DFT results

Al$_2$GaCa (space group Pnma, no. 62); DFT (r2SCAN); principal component of the electric field gradient at the calcium site: -0.35 ×10²¹ V/m²; asymmetry parameter η of the Ca EFG tensor: 0.35; magnitude of C$_Q$(Ca): 0.350 MHz; maximum calcium nuclear quadrupole resonance (NQR) frequency: 0.074 MHz; principal component of the electric field gradient at the gallium site: -2.74 ×10²¹ V/m²; asymmetry parameter η of the Ga EFG tensor: 0.24
UAsSe (space group P4/nmm); DFT (PBEsol); density: 10.38 g/cm^3; mean NN distance: 2.829 angstrom; lattice parameter a: 3.918 angstrom; unit-cell parameter c: 8.169 angstrom; average nearest-neighbor distance around As (CN = 8): 2.881 angstrom; vs observed: density = 9.831 g/cm³ (PbFCl type, X-ray diffraction), a = 3.962, c = 8.422 Å (ZrSiS type)
Pt$_2$RhMn (space group Cmmm, no. 65); DFT (r2SCAN); modulus of the Mn atomic spin moment with SO coupling: 4.03 μ_B; modulus of the Rh atomic spin moment with SO coupling: 0.16 μ_B
Mg6CoFe16CrO31N (space group P1); hybrid DFT (HSE06); calculated smallest direct gap: 2.16 eV